- trigonal CoFeMn2Ni2 (P3m1, No. 156): r²SCAN (remark: another spin order may be lower) magnetic moment 13.52 μB/formula unit
- trigonal Ti2CH2 (P-3m1, No. 164): optB86b-vdW magnetic moment 0.00 μB/formula unit
- triclinic CrF5NbO (P1, No. 1): r2SCAN+U total magnetic moment per formula unit 0.00 μB
- monoclinic CoTe4Ti2 (C2/m, No. 12): r²SCAN net moment 3.00 μB/formula unit
- tetragonal Ce2N2Pb (I4/mmm, No. 139): r²SCAN total magnetic moment 0.00 μB/formula unit
- tetragonal AsFe2Ni9 (P4/mmm, No. 123): LDA+SOC (remark: another spin order may be lower) magnetic moment 9.73 μB per formula unit
- VSiO3 (C2/c): r²SCAN (remark: not the ground state) total spin moment 3.0 μB per formula unit
- orthorhombic Cu2HgSnTe4 (Pnma, No. 62): r2SCAN+rVV10 magnetic moment per formula unit 0.00 μB
- hexagonal MoN2Sc (P63/mmc, No. 194): r2SCAN+rVV10 total magnetic moment 0.00 μB per formula unit
- fluorite-type LuH2 (Fm-3m): r²SCAN magnetic moment 0.00 μB per formula unit
- hexagonal Ni3Sn (P63/mmc, No. 194): r²SCAN total spin moment 0.00 μB per formula unit
- monoclinic BiC3Hf4Zn (P21/m, No. 11): r²SCAN magnetic moment per formula unit 0.00 μB
- tetragonal ISnY (P4/nmm, No. 129): r2SCAN+rVV10 magnetic moment 0.00 μB/formula unit
- NaThO(BO3) (P-6m2): r²SCAN total magnetic moment per formula unit 0.00 μB
- cubic AlFeMnTi (F-43m, No. 216): r²SCAN magnetic moment per formula unit 4.09 μB
- cubic BaZrO3 (Pm-3m): r2SCAN+rVV10 magnetic moment 0.00 μB per formula unit